At the PBEsol level, MgLaAg₂Cu₂ (space group P3̄m1) shows a bulk modulus B of 79 GPa.

At the HSE06 level, a Mg_Si center in low clinoenstatite MgSiO₃ (Wyck. 4e, frac. coords [0.05, 0.16, 0.82]) shows a photoluminescence linewidth at 300 K for recombination of a conduction-band electron with the defect in charge state -1 of 0.77 eV.

According to r²SCAN+rVV10 shifted to the HSE06 gap, Na₂YSbSe₄ (space group P2/m) has a calculated excess of the optical onset over the energy gap of 0.37 eV, an energy at which direct absorption first reaches 10 per micrometre of 2.64 eV, an optical absorption coefficient for vertical transitions at a wavelength of 589 nm of 1.1 per μm and a photovoltaic efficiency limit of a 0.5 μm film from direct optical transitions of 16.6 %.

At the r2SCAN level, Sr₄Ag₂Au₅ (space group P2/m) shows a N(EF) of 0.32 per eV per atom.

At the r2SCAN level, La3Pd (space group Pnma) shows an interband imaginary permittivity ε″ at 0.5 eV of 104, an interband imaginary permittivity ε″ at 0.75 eV of 70, an interband imaginary permittivity ε″ at 1 eV of 50, an interband imaginary permittivity ε″ at 1.25 eV of 40, an interband imaginary permittivity ε″ at 1.5 eV of 31 and an interband imaginary permittivity ε″ at 2 eV of 17.

According to r²SCAN+U, Y₂CoPdO₆ (space group P2₁/c) has a shear modulus μ of 68.1 GPa, a Young modulus of 182 GPa, a Poisson coefficient of 0.34, a calculated density of 6.39 g/cm^3, an incompressibility K of 181 GPa and an elastic anisotropy index Aᵁ of 0.26.

According to r²SCAN+rVV10 with HSE06 band edges, a vertical PtSeS/MoTeSe heterostructure of monolayers has a ΔEc (PtSeS relative to MoTeSe) of -0.367 eV.

At the r²SCAN with spin–orbit coupling level, Mn₂NbSi (space group Fm3̄m) shows a Mn orbital magnetic moment (spin quantization axis along a) of 0.008 μB, a Nb orbital magnetic moment (spin quantization axis along a) of -0.019 μB and a Si orbital magnetic moment (spin quantization axis along a) of 0.002 μB.

According to r²SCAN+U, Tl2Ni3F8 (space group C2/m) has a me*[010] of 0.88 m_0, a me* (9° from c*) of 1.1 m_0 and an effective mass mn* for electrons 9° away from the a axis of 4.1 m_0.

According to HSE06 with spin–orbit coupling, p-type conduction in Ba₃YScS₆ (space group R3̄c) has a Seebeck coefficient (1e+18 cm⁻³ doping, 300 K) of 640 uV/K, a Seebeck coefficient (1e+19 cm⁻³ doping, 300 K) of 444 uV/K, a Seebeck coefficient (1e+20 cm⁻³ doping, 300 K) of 260 uV/K and a Seebeck coefficient (1e+21 cm⁻³ doping, 300 K) of 121 uV/K.

At the HSE06 level, electrons in the conduction band of HoB₂C₂ (space group P4/mbm) shows a Seebeck coefficient (1e+18 cm⁻³ doping, 900 K) of -12 uV/K, a Seebeck coefficient (1e+19 cm⁻³ doping, 900 K) of -12 uV/K, a Seebeck coefficient (1e+20 cm⁻³ doping, 900 K) of -12 uV/K and a Seebeck coefficient (1e+21 cm⁻³ doping, 900 K) of -11 uV/K.

According to r2SCAN, CaGe(PO₄)₂ (space group C2/m) has an elastic stiffness constant C11 of 160 GPa, an elastic stiffness constant C12 of 73.3 GPa, an elastic stiffness constant C13 of 33.4 GPa, an elastic stiffness constant C22 of 305 GPa, an elastic stiffness constant C23 of 59.7 GPa and an elastic stiffness constant C33 of 141 GPa.

At the HSE06 level, Sr₃TiMo₂O₉ (space group C2) shows a calculated energy gap of 1.22 eV.

According to HSE06, K5CuP2 (space group R-3m) has a calculated Eg^dir of 1.94 eV and a calculated band gap with SOC of 1.78 eV.

According to HSE06, ZnPtO₃ (space group R3̄) has a calculated energy gap of 3.31 eV.

At the r2SCAN level, Ba₂Zn₂SnAs (space group P6̄m2) (at the lattice parameters of Ba₂Au₂SnAs) shows a N(E) within ~0.2 eV of EF of 0.715 states/eV per atom, a Drude ħω_p (rms average over x, y and z) of 2.960 eV, a Drude plasma frequency for light polarized in the basal plane of 3.550 eV, a ħω_p,c of 1.035 eV, an orientation-averaged ρλ product of 21.91 10⁻¹⁶ Ω m² and an in-plane ρ0 × λ (⊥ c) of 15.73 10⁻¹⁶ Ω m².